Calculated properties

Within r2SCAN meta-GGA, FeNi4Al5 in P4/mmm, No. 123 (remark: metallic, and in good metals electrons carry most of the heat) is found to have a B/G of 1.97, a longitudinal sound velocity of 6.72 km/s, a v_t of 3.70 km/s, a mean sound velocity v_m of 4.12 km/s, a Θ_D of 538 K and a minimal lattice thermal conductivity (k_min) of 1.5 W/m·K.
C20H28Ag2N4O10S2 in P-1, No. 2 was studied in r²SCAN+rVV10, where its B/G equals 2.77, its longitudinal sound velocity equals 3.50 km/s, its v_t equals 1.73 km/s, its mean sound velocity v_m equals 1.94 km/s, its Θ_D equals 272 K and its minimal lattice thermal conductivity (k_min) equals 0.86 W/m·K.
Within r2SCAN meta-GGA, LaMn2B6 in Immm, No. 71 (remark: metallic, and in good metals electrons carry most of the heat) is found to have a B/G of 1.08, a longitudinal sound velocity of 8.46 km/s, a v_t of 5.44 km/s, a mean sound velocity v_m of 5.98 km/s, a Θ_D of 835 K and a minimal lattice thermal conductivity (k_min) of 2.4 W/m·K.
BaCa2MgSi2O8 in P-3, No. 147 was studied in r2SCAN meta-GGA, where its B/G equals 1.73, its longitudinal sound velocity equals 7.04 km/s, its v_t equals 4.02 km/s, its mean sound velocity v_m equals 4.47 km/s, its Θ_D equals 575 K and its minimal lattice thermal conductivity (k_min) equals 1.6 W/m·K.